Formula & Space group & System & Method & Remark & Result & lab value \\
\hline
yttrium copper magnesium oxide (Y8Cu7MgO20) & P1 & - & r2SCAN & - & saturation magnetization 0.025 T & - \\
TiAl(110) (P4/mmm)/BaZnOS(010) (Cmcm) & - & - & r²SCAN+rVV10 with HSE06 band edges & this method failed a lab check: a barrier's change between two metals on one substrate & n-type SBH 0.60 eV; p-type SBH 2.78 eV & - \\
Ti3CN2 & Immm & (001) surface plane, outermost layer half a plane of TiC, subsurface TiN & r2SCAN & - & surface relaxation Δz of the outer Ti atoms (relative to the slab center, outward positive) -0.26 angstrom; surface relaxation Δz of the outer C atoms (relative to the slab center, outward positive) -0.08 angstrom & - \\
intermetallic Ag4ZnIn & C2/m & - & r2SCAN & - & elastic stiffness constant C46 13.1 GPa & - \\
CdSnP2(110) (I-42d)/KErTe2(10-11) (R-3m) interface & - & - & r²SCAN+rVV10 & - & W_sep 0.46 J m-2; minimum interfacial distance 2.50 angstrom; dipole-induced potential shift at the interface 1.27 eV & - \\
gallium selenide (Ga2Se3) & P6_1 & -0.5% biaxial strain in the (10-10) plane & HSE06 & - & calculated energy gap 1.98 eV & unstrained Ga2Se3 (phase not stated): band gap = 2.0 eV \\
intermetallic MgRhGa & P-62m & - & r2SCAN & - & plasma energy 5.19 eV; rms electron group velocity at EF 6.89 ×10⁵ m/s; product of electrical resistivity ρ and carrier mean free path λ 13.3 ×10⁻¹⁶ Ω m²; lowest free-carrier plasma energy 5.09 eV; maximum Drude plasma frequency 5.25 eV; resistivity–mean free path product along the best axis 13.2 ×10⁻¹⁶ Ω m² & - \\
gadolinium manganese carbide (Gd3Mn2C6) & P6_3/m & - & r2SCAN & - & D(EF) 0.22 per eV per atom & - \\
In7Zn8BeP8S8 & R3m & - & B3LYP & - & calculated energy gap 0.00 eV & - \\
Pd2PtCu2Au2 & C2/m & - & r2SCAN & - & 4d orbital population per Pd atom (occupied states) 9.4; centre of gravity of the occupied Pd 4d states with respect to the Fermi energy -2.59 eV; 5d orbital population per Pt atom (occupied states) 9.1; centre of gravity of the occupied Pt 5d states with respect to the Fermi energy -2.78 eV; 3d orbital population per Cu atom (occupied states) 9.8; centre of gravity of the occupied Cu 3d states with respect to the Fermi energy -2.19 eV & - \\
Sr2BN2I & P2_1/m & (001) surface plane, outermost layer SrNI, subsurface B & r2SCAN & - & calculated E_gap at the surface 3.03 eV & - \\
C14H13NO6 & P-1 & - & r²SCAN+rVV10 & - & mean C Bader volume 8.8 Å^3; mean H Bader volume 5.0 Å^3; mean O Bader volume 16.1 Å^3; mean N Bader volume 13.5 Å^3 & - \\
MnP-type ZrTe & Pnma & - & r²SCAN+rVV10 & - & degree of elongation of the equilibrium particle shape 1.08; Wulff shape flatness 1.01; dominant facet family's share of the equilibrium crystal shape (ECS) area 46 %; weighted surface energy γ̄ (Wulff shape) 1.02 J m-2; formation energy ΔEf for a 5 nm crystallite -0.837 eV per atom; sphericity of the equilibrium crystal shape 0.92 & - \\
CsAs2Se3 & Pnma & Se vacancy (VSe), site 8d at 0.12 0.51 0.34, in the growth that favours it most & r²SCAN+rVV10 with HSE06 band edges & further charges may be stable & formation energy in the +2 charge state with the Fermi level at the valence band maximum -0.30 eV; formation energy in the +1 charge state with the Fermi level at the valence band maximum 0.32 eV; formation energy in the 0 charge state with the Fermi level at the valence band maximum 1.11 eV; formation energy in the -1 charge state with the Fermi level at the valence band maximum 2.71 eV; formation energy in the -2 charge state with the Fermi level at the valence band maximum 4.30 eV & - \\
intermetallic Mg3Rh3CuGa2 & P-62m & - & r2SCAN & - & color coordinate L* 78; colour parameter a* 3; yellowness (b*) 3; chroma C* 4 & - \\
C28H20CoN8O12 & C2 & - & r²SCAN+rVV10 & - & atomic volume 10.2 Å3/atom & - \\
Rb2CN2 & C2/m & - & MS0 & doubtful & hole eff. mass (directional harmonic avg.) 2.666 m_0 & - \\
barium gold oxide (Ba8AuO2) & C2/m & - & r²SCAN+rVV10 & - & compression modulus 10 GPa & - \\
Ir2Pr2O7 pyrochlore & - & - & r2SCAN & - & D(EF) 0.36 per eV per atom & - \\
distorted infinite-layer FeCaO2 & - & - & r²SCAN+U & - & formation energy from the elements -2.35 eV per atom & - \\
potassium magnesium phosphide (KMgP) & P4/nmm & - & r2SCAN & - & modulus of elasticity in shear 22.1 GPa; modulus of elasticity in tension 54.3 GPa; Poisson's ratio 0.23; ρ 2.09 g/cm³; B 32.8 GPa; universal elastic anisotropy (AU) 0.86 & - \\
wurtzite GaN & P63mc & Sc on Ga's site next to interstitial Ga & HSE06 & the host may rearrange around Sc_Ga–Ga_i(-1) & binding energy (Sc_Ga× + Ga_i• + 2 e⁻ ⇌ (Sc_Ga–Ga_i)′, > 0 is attractive) 0.80 eV & - \\
Bi2OSe2 & Cmc2_1 & - & r²SCAN+rVV10 & - & largest phonon frequency in the Brillouin zone 483 1/cm; highest zone-centre LO frequency 483 1/cm; arithmetic mean of the phonon frequencies 146 1/cm; equivalent Debye temperature for the first phonon frequency moment 280 K; largest phonon band gap 49 1/cm; zero-point energy 27.2 meV per atom & - \\
Ta3Co5B2 & P4/mbm & - & r2SCAN & - & centroid of the Ta-projected phonon DOS 143 1/cm; centroid of the Co-projected phonon DOS 224 1/cm; centroid of the B-projected phonon DOS 505 1/cm & - \\
Bi2Ge2Se5 & P-3m1 & Bi vacancy (VBi) & r²SCAN+rVV10 with HSE06 band edges & By its imaginary polar vibration the perfect crystal would distort at 0 K, and these numbers are for the undistorted form & acceptor level (-1/0) above Ev 0.00 eV; acceptor level (-1/0) below Ec 0.79 eV; double acceptor level (-2/-1) above Ev 0.00 eV; double acceptor level (-2/-1) below Ec 0.78 eV; triple acceptor level (-3/-2) above Ev 0.01 eV; triple acceptor level (-3/-2) below Ec 0.78 eV & - \\
ZnCrSF5 & P1 & Ga incorporated on the Zn sublattice (GaZn) (4-fold site), 1 in 4 & PBEsol & - & net spin magnetisation per cell 13 Bohr magnetons; largest single-site spin moment (m_max) 2.506 Bohr magnetons & - \\
Ca3CoRhO6 & P-1 & - & r²SCAN+U & - & centroid of the Ca-projected phonon DOS 212 1/cm; centroid of the Co-projected phonon DOS 167 1/cm; centroid of the Rh-projected phonon DOS 267 1/cm; centroid of the O-projected phonon DOS 391 1/cm & - \\
strontium aluminum vanadium oxide (Sr2AlV11O22) & Amm2 & - & HSE06 & - & magnitude of the largest V magnetic moment within atomic spheres 1.47 Bohr magnetons & - \\
Zr2PdGa8 & P4/mmm & - & r2SCAN & - & formation energy from the elements -0.46 eV per atom & - \\
ordered Ga0.5Al0.5P & P-4m2 & - & r2SCAN & - & specific heat at constant volume at 298 K 0.530 kJ/(kg K) & - \\
intermetallic IrPtNiAl3 & P4mm & - & PBEsol & - & stiffness matrix element C33 234.7 GPa; stiffness matrix element C44 115.5 GPa; Poisson's ratio (Hill) 0.336; longitudinal sound velocity vl (polycrystalline) 5.267 km s⁻¹; vt (polycrystal) 2.616 km s⁻¹; Debye temperature (elastic) 370.1 K & - \\
silver magnesium gallium telluride (AgMgGaTe3) & C222_1 & temperature: 300, grain: 20 & Boltzmann equation in r²SCAN & - & average κL at room temperature (BTE, r2SCAN) 1.90 W/mK; smallest principal value of the lattice thermal conductivity tensor at room temperature from the Boltzmann transport equation with r²SCAN 1.62 W/mK; max/min LTC anisotropy at room temperature (DFT-r2SCAN + BTE) 1.34; mean ratio of phonon line width to phonon frequency at room temperature (DFT-BTE, r2SCAN) 2.22 %; relative coherence contribution to the lattice thermal conductivity at room temperature (BTE, r2SCAN) 4.79 %; isotropically averaged lattice contribution to the thermal conductivity for a crystallite size of 20 nm at room temperature (DFT, r2SCAN) 0.655 W/mK & - \\